First-principles data

At the r²SCAN level, the V-In-Bi compound V₉In₂Bi [P3̄c1, trigonal] shows a cell volume V (Z = 2) of 391.4 Å³ and a volume per atom of 16.31 Å³.
According to PBE, Ti₂NCl [P6̄m2, hexagonal] has a unit cell volume (4 atoms) of 50.13 Å³.
According to r2SCAN+rVV10, silver palladium bromide (Ag₂PdBr₆) [P3̄1c, trigonal] has a cell volume (18 atoms) of 467.3 Å³.
According to vdW-DF-cx, SiSn [P63mc] has a unit cell volume of 110.8 Å³ and a number of atoms in the cell of 4.
At the rVV10 level, Zr₂S₃Te [Pmn2₁, orthorhombic] shows a unit cell volume of 313.8 Å³, a number of formula units Z of 2 and a volume per atom of 26.15 Å³.
According to EAM (force field), the Fe-Ni-Cu compound Fe₂NiCu₂ [Immm, orthorhombic] has a unit cell volume (10 atoms) of 116.7 Å³.
According to LDA, rock-salt LiCl [Fm-3m] has a volume of the conventional unit cell of 122.5 Å³ and a number of atoms in the cell of 8.
According to r²SCAN, magnesium platinum oxide (Mg₃PtO₅) [C2/m, monoclinic] has a unit cell volume (Z = 4) of 384.5 Å³.
At the r2SCAN+rVV10 level, La4Ac2B2N7 [C2/m] shows a volume of the unit cell of 486.3 Å³ and a number of atoms in the cell of 30.
At the MACE-MPA-0 (machine-learned potential) level, cadmium zinc telluride (Cd₃ZnTe₄) [Cm, monoclinic] shows a volume of the unit cell (16 atoms) of 558.6 Å³ and a volume per atom of 34.91 Å³.
At the r²SCAN level, the Zn-Ga-Al compound Zn₄GaAl [Pmmm, orthorhombic] shows a conventional cell volume of 91.08 Å³ and a number of atoms in the cell of 6.
At the r2SCAN+U level, LaNiPoO₆ [C2, monoclinic] shows a unit cell volume (Z = 2) of 249.7 Å³.